Simulation summary

When electrons in AlAsO3 (space group R-3) is calculated with r2SCAN + SOC, the thermopower S with 1e+18 carriers/cm³ at 600 K is -753 μV/K, the thermopower S with 1e+19 carriers/cm³ at 600 K is -555 μV/K, the thermopower S with 1e+20 carriers/cm³ at 600 K is -357 μV/K and the thermopower S with 1e+21 carriers/cm³ at 600 K is -160 μV/K. When tetragonal AgSc<sub>3</sub>O (space group I4/mcm, No. 140) is calculated with r2SCAN+rVV10, the shear modulus is 65 GPa and the modulus of elasticity is 163 GPa. We ran r2SCAN on rhombohedral Cu<sub>2</sub>PtPd (space group R3m, No. 160) and found that its maximum ρλ over the transport axes is 15.8 ×10⁻¹⁶ Ω m². When O vacancy in NaRhZrO4 (space group Imma) (site 8h at 0 0.05 0.25) is calculated with r2SCAN with HSE06 band edges (remark: further charges may be stable), the (0/-) defect level above the top of the valence band is 1.82 eV, the (0/-) defect level below the bottom of the conduction band is 1.26 eV, the (-/2-) defect level above the top of the valence band is 2.43 eV and the (-/2-) defect level below the bottom of the conduction band is 0.65 eV. We ran HSE06 on Zn4Cu4As3P (space group I4mm) and found that its volume is 15.4 A^3/atom. When monoclinic Ni<sub>3</sub>NbMg<sub>2</sub>Sb<sub>3</sub> (space group Cc, No. 9) is calculated with r2SCAN, the elastic constant C<sub>44</sub> is 71.0 GPa, the elastic constant C<sub>55</sub> is 71.3 GPa, the elastic constant C<sub>66</sub> is 71.4 GPa, the elastic constant C<sub>15</sub> is -1.1 GPa, the elastic constant C<sub>25</sub> is 0.9 GPa and the elastic constant C<sub>35</sub> is -0.5 GPa. We ran r2SCAN on SrCaSn2O6 (space group Imm2) and found that its conduction-band effective mass is 0.36 m0. We ran r2SCAN shifted to the HSE06 gap on monoclinic SnTiLi<sub>4</sub>O<sub>6</sub> (space group C2, No. 5) and found that its refractive index along c* at a wavelength of 589 nm is 1.92, its b-axis refractive index at 589 nm is 2.00 and its index of refraction along a at a wavelength of 589 nm is 2.01.